| compound | symmetry | theory | remark | result |
|---|---|---|---|---|
| Cs2TiPo3 | Cmcm | r²SCAN+rVV10 | - | unit cell volume (Z = 4) 1062 Å³; volume per atom 44.26 Å³ |
| rock-salt PbTe | Fm-3m | SevenNet-0 (machine-learned potential) | - | unit cell volume (8 atoms) 283.3 Å³ |
| MgNiO2 | P4/mmm | r2SCAN meta-GGA | - | unit cell volume (4 atoms) 36.85 Å³ |
| cubic Zr2CaBaO6 | Fm-3m | DFT-LDA | - | unit cell volume 558.6 Å³; number of atoms in the cell 40 |
| monoclinic S | C2/m | PW91 | - | unit cell volume (6 atoms) 112.2 Å³ |
| orthorhombic CuAu2V | Fmmm | DFT (PBE) | - | unit cell volume (32 atoms) 507.8 Å³ |
| hexagonal Cu2NiCo | P-6m2 | HSE06 hybrid DFT | doubtful | unit cell volume 94.00 Å³; number of atoms in the cell 8 |
| tetragonal Ba2C | P4/nmm | HSE06 hybrid DFT | - | unit cell volume (Z = 2) 291.4 Å³ |
| monoclinic AlIn2Cu3O6 | C2/m | DFT (PBE) | - | unit cell volume 308.7 Å³; number of atoms in the cell 24 |
| CsRbAu2O2 | Immm | B3LYP | - | unit cell volume (24 atoms) 663.7 Å³; volume per atom 27.65 Å³ |
| LiBa3SiTe4I3 | P63 | HSE06 hybrid DFT | - | unit cell volume 931.7 Å³; number of formula units Z 2 |
| SiS2 | I4/mcm | HSE06+D3 | - | unit cell volume (Z = 4) 344.3 Å³ |
| orthorhombic Ga5CrTi6 | Immm | r2SCAN meta-GGA | - | unit cell volume (Z = 2) 374.4 Å³; volume per atom 15.60 Å³ |
| cubic Na2KP | Fm-3m | LAK | - | unit cell volume (Z = 4) 358.9 Å³ |
| RbTlI2Br2 | Pnna | HSE06 hybrid DFT | - | unit cell volume 1140 Å³; number of formula units Z 4 |
| rhombohedral In6GaP7 | R3m | r2SCAN meta-GGA | - | unit cell volume (hexagonal axes, 42 atoms) 1049 Å³ |